{"formula": "Cu1 F6 K2 Na1", "sg": "No. 225", "xc": "HISS", "remark": "other calculations of this phase find no net moment", "magnetic moment per formula unit [μB]": 2.0}
{"formula": "CsLaTa2O7", "sg": "Pmc21", "xc": "r2SCAN meta-GGA", "magnetic moment per formula unit [μB]": 0.00}
{"formula": "t-lanthanum niobate", "xc": "r2SCAN meta-GGA", "magnetic moment per formula unit [μB]": 0.00}
{"formula": "Be2 K1 Sb2", "sg": "No. 139", "xc": "r2SCAN+rVV10", "magnetic moment per formula unit [μB]": 0.00}